Q: What does DFT-r2SCAN give for Zr2Sr3O7 in I4/mmm, #139 (remark: no self-trapped carrier was found)?
A: The EST (electron) is 0.00 eV.

Task: estimate the DFT-r2SCAN result for monoclinic ZrLi2O3 in C2/c, #15.
Answer: EST (electron) 0.36 eV and self-trapped electron level depth 1.68 eV